First-principles data

CsCoRhSe3 (P21/m)
functional: r2SCAN+rVV10 shifted to the HSE06 gap
refractive index at long wavelengths: 2.88
electronic permittivity: 8.30
refractive index at 589 nm: 3.48
birefringence at long wavelengths: 0.559
birefringence at 589 nm: 1.039
onset of direct absorption at 1 per μm: 1.96 eV

CaCr3O(PO4)3 (P21/m, No. 11)
functional: r2SCAN+U shifted to the HSE06 gap
refractive index at long wavelengths: 1.78
electronic permittivity: 3.18
refractive index at 589 nm: 1.81
birefringence at long wavelengths: 0.035
birefringence at 589 nm: 0.041
Abbe number: 33

La3InS6 (Cmc21)
functional: r2SCAN+rVV10 shifted to the HSE06 gap
refractive index at long wavelengths: 2.40
electronic permittivity: 5.78
refractive index at 589 nm: 2.54
birefringence at long wavelengths: 0.067
birefringence at 589 nm: 0.082
Abbe number: 14

C20H6F12O12S4 (P-1)
functional: r2SCAN+rVV10 shifted to the HSE06 gap
refractive index at long wavelengths: 1.80
electronic permittivity: 3.22
refractive index at 589 nm: 1.90
birefringence at long wavelengths: 0.454
birefringence at 589 nm: 0.651
onset of direct absorption at 1 per μm: 3.10 eV

LaAg3P2S8 (C2/c)
functional: r2SCAN shifted to the HSE06 gap
refractive index at long wavelengths: 2.37
electronic permittivity: 5.59
refractive index at 589 nm: 2.49
birefringence at long wavelengths: 0.053
birefringence at 589 nm: 0.069
Abbe number: 15

C5H8S2 (P21/c, No. 14)
functional: r2SCAN+rVV10 shifted to the HSE06 gap
refractive index at long wavelengths: 1.80
electronic permittivity: 3.23
refractive index at 589 nm: 1.83
birefringence at long wavelengths: 0.069
birefringence at 589 nm: 0.076
Abbe number: 38

Li2ZnH4 (lithium zinc hydride) (Pnma, No. 62)
functional: r2SCAN shifted to the HSE06 gap
refractive index at long wavelengths: 1.88
electronic permittivity: 3.55
refractive index at 589 nm: 1.94
birefringence at long wavelengths: 0.031
birefringence at 589 nm: 0.033
Abbe number: 23

CrO3 (chromium oxide) (Pmc21, No. 26)
functional: r2SCAN+rVV10 shifted to the HSE06 gap
refractive index at long wavelengths: 2.23
electronic permittivity: 4.99
refractive index at 589 nm: 2.36
birefringence at long wavelengths: 0.227
birefringence at 589 nm: 0.282
Abbe number: 12
expt.: CrO3 (Ama2): refractive index 1.634 (film, at 193 nm)

KPbTiCl6 (potassium lead titanium chloride) (Cc, No. 9)
functional: r2SCAN+U+rVV10 shifted to the HSE06 gap
refractive index at long wavelengths: 1.92
electronic permittivity: 3.68
refractive index at 589 nm: 1.97
birefringence at long wavelengths: 0.077
birefringence at 589 nm: 0.090
Abbe number: 21

C5H11Cl3GaN (P-1, No. 2)
functional: r2SCAN+rVV10 shifted to the HSE06 gap
refractive index at long wavelengths: 1.62
electronic permittivity: 2.62
refractive index at 589 nm: 1.63
birefringence at long wavelengths: 0.045
birefringence at 589 nm: 0.048
Abbe number: 56

C22H24Er2O16 (P-1, No. 2)
functional: r2SCAN+rVV10 shifted to the HSE06 gap
refractive index at long wavelengths: 1.71
electronic permittivity: 2.93
refractive index at 589 nm: 1.75
birefringence at long wavelengths: 0.224
birefringence at 589 nm: 0.257
Abbe number: 26

Cs2CrVBr6 (cesium chromium vanadium bromide) (C2/m, No. 12)
functional: r2SCAN+U+rVV10 shifted to the HSE06 gap
refractive index at long wavelengths: 1.82
electronic permittivity: 3.30
refractive index at 589 nm: 1.85
birefringence at long wavelengths: 0.041
birefringence at 589 nm: 0.044
Abbe number: 30